First-principles data

1. Be₅CN₂ [R3̄m, rhombohedral]: diffusion Monte Carlo on cohesion (with LDA's fixed nodes) cohesive energy by diffusion Monte Carlo 4.99 eV per atom